Simulation summary

[r²SCAN+U] MnPO4 [Pnma]: ⟨V_Bader⟩(Mn) = 8.5 Å^3, ⟨V_Bader⟩(P) = 2.7 Å^3, ⟨V_Bader⟩(O) = 14.5 Å^3
[r2SCAN] LaIrP [P2_13]: lightness in the CIE L*a*b* color space = 78, CIE a* = -3, CIELAB yellow-blue coordinate b* = 6, CIE 1976 a,b chroma = 6
[r2SCAN] Mg6In5Bi [Cmmm]: cell volume per atom = 23.5 Å^3/atom
[PET-MAD-S 1.6 (machine-learned potential)] Ti5In (010) surface [Cmmm], 12.5 Å film: surface energy = 2.27 J/m^2
[r2SCAN] Ca3AgGa2 [P4/mmm]: gallium electric field gradient (V_zz) = -0.40 ×10²¹ V/m², quadrupole asymmetry parameter for gallium = 0.00, magnitude of the Ga quadrupole coupling constant = 1.66 MHz, Ga NQR frequency ν_NQR (highest line) = 0.832 MHz
[HSE06] MoRu3Al2 [P4/mmm], (101) surface, 8.5 Å film: DOS near E_F (about ±0.2 eV) = 0.485 states/eV per atom
[r²SCAN+rVV10] Ti2C(100) [Fd-3m]/MgO(100) [Fm-3m], fit 2: minimum interfacial distance = 2.09 angstrom, dipole potential step across the interface = 1.49 eV
[GW (G0W0@r²SCAN)] Ag2MgSnS4 [I-4]: computed minimum direct band gap = 2.07 eV, quasiparticle renormalization factor Z at the VBM = 0.76, QP weight at the CBM = 0.79, computed energy gap including spin-orbit interaction = 2.06 eV, computed SOC-corrected minimum direct gap = 2.06 eV
[r²SCAN+D3(BJ)-ATM] Zn2HfSnO6 [R3]: formation energy per atom = -2.28 eV atom⁻¹
[r2SCAN] ZrTi2Co [Cmcm]: worst-axis resistivity scaling figure of merit ρ_0 × λ = 22.4 ×10⁻¹⁶ Ω m²
[r²SCAN+D3(BJ)+SOC] NbRh2Zn [I4/mmm]: cell volume per atom = 14.3 Å^3/atom
[r²SCAN+rVV10] Cr2Se2ICl [Pmm2]: formation energy per atom = -0.94 eV atom⁻¹
[r2SCAN] La3Ga3Si [Imm2]: modulus of rigidity = 41.8 GPa, Young's modulus of elasticity = 102 GPa, Poisson's coefficient ν = 0.22, D_calc = 6.01 g/cc, incompressibility K = 59.7 GPa, A^U = 0.16
[r²SCAN+rVV10] amorphous Si72Ca17Y11 oxynitride with 20% N (remark: a learned potential made the glass): constant-volume specific heat (harmonic approximation, 100 K) = 0.239 J/(g K), constant-volume specific heat (harmonic approximation, 150 K) = 0.377 J/(g K), constant-volume specific heat (harmonic approximation, 200 K) = 0.491 J/(g K), constant-volume specific heat (harmonic approximation, 250 K) = 0.585 J/(g K), constant-volume specific heat (harmonic approximation, 300 K) = 0.662 J/(g K), constant-volume specific heat (harmonic approximation, 400 K) = 0.776 J/(g K)
[r2SCAN] NbCo7 [Fm-3m]: niobium 4d density of states at the Fermi energy per eV per niobium atom = 0.21, cobalt 3d density of states at the Fermi energy per eV per cobalt atom = 0.73
[MACE-MPA-0 (machine-learned potential)] MgZn4Te5 [I-4m2]: min. optical phonon freq. at Γ (imag. as negative) = 36.71 cm^-1
[r2SCAN] Lu3O2F5 [Pnma]: Lu 5d PDOS per atom integrated over occupied states = 1.1, Lu 5d-band center vs. VBM (occupied states) = -3.34 eV, Lu 4f PDOS per atom integrated over occupied states = 14, Lu 4f-band center vs. VBM (occupied states) = -1.61 eV, O 2p PDOS per atom integrated over occupied states = 4.9, O 2p-band center vs. VBM (occupied states) = -1.42 eV
[r²SCAN+rVV10] C8H3ClO3 [P-1]: ⟨V_Bader⟩(C) = 9.0 Å^3, ⟨V_Bader⟩(H) = 6.1 Å^3, ⟨V_Bader⟩(O) = 17.5 Å^3, ⟨V_Bader⟩(Cl) = 29.9 Å^3
[r2SCAN] La4RhO7 [C2/m]: modulus of rigidity = 53.1 GPa, Young's modulus of elasticity = 140 GPa, Poisson's coefficient ν = 0.32, D_calc = 6.89 g/cc, incompressibility K = 119 GPa, A^U = 1.2
[r²SCAN+D3(BJ)-ATM] FrCdI3 (001) surface [C2/m], 6.1 Å film: surface energy = 0.10 J/m^2
[r²SCAN+rVV10] CdSc2Se4 [Fd-3m]: modulus of rigidity = 20.9 GPa, Young's modulus of elasticity = 56.7 GPa, Poisson's coefficient ν = 0.36, D_calc = 4.86 g/cc, incompressibility K = 66.8 GPa, A^U = 1.1
[HSE06] InAl3As4 [Amm2], on the lattice of InAl3P4: computed lowest direct band-gap energy E_dir = 1.800 eV
[HSE06] C36H12F4N4 [P-1]: computed minimum direct band gap = 0.79 eV, computed energy gap including spin-orbit interaction = 0.77 eV
[HSE06] Sr3PbHf4Ge4O20 [P-1]: computed electronic band gap = 5.13 eV